Compound, Space group, Theory, Remark, Result
Ti3Rh, Fm-3m, DFT (PBEsol), not the ground state, total spin moment 0.53 μB/formula unit
CaCo2Si3, P6/mmm, DFT (PBE), -, total spin moment 0.00 μB/formula unit
Sr2HfFeO6, Fm-3m, DFT-LDA, other calculations of this phase find no net moment, net magnetic moment 2.0 μB/formula unit
HfMn2Pt9, P4/mmm, r2SCAN meta-GGA, -, magnetic moment 9.36 μB/formula unit